{"formula": "Ti3Cr3C4", "sg": "P3m1", "xc": "mBEEF", "remark": "doubtful: it includes the strain energy of another functional's geometry", "formation energy from the elements [eV per atom]": -0.16}
{"formula": "monoclinic HfO2", "case": "La at the Hf position next to Si at the Hf position", "xc": "HSE", "remark": "some electrons of La_Hf–Si_Hf(-3) may be the host's own", "(−1/−3) defect level above the top of the valence band [eV]": 5.24, "(−1/−3) defect level below the bottom of the conduction band [eV]": 0.45}